DFT results

At the r2SCAN+U level, NpRbCs2Br6 [P21/c, No. 14] shows an average Bader volume of Cs of 42.1 Å^3, an average Bader volume of Rb of 29.2 Å^3, an average Bader volume of Np of 22.1 Å^3 and an average Bader volume of Br of 46.5 Å^3.